{"formula": "LiH", "sg": "Fm-3m", "xc": "r2SCAN0", "calculated bandgap [eV]": 5.1}
{"formula": "Sc₃S₄", "sg": "No. 139", "case": "biaxially strained by -0.8% in the (100) plane", "xc": "r2SCAN+D3(BJ)", "calculated bandgap [eV]": 0.0}
{"formula": "TiVS₂Te₂", "sg": "No. 187", "xc": "r2SCAN+rVV10+SOC", "calculated bandgap [eV]": 0.0}
{"formula": "NbMoTe₄", "sg": "No. 187", "xc": "rMS-RPBEl", "calculated bandgap [eV]": 0.0}